Calculations on CoFe (P-6m2, #187) with EAM (force field) yield a cell volume of 22.52 Å³ and a number of formula units Z of 1.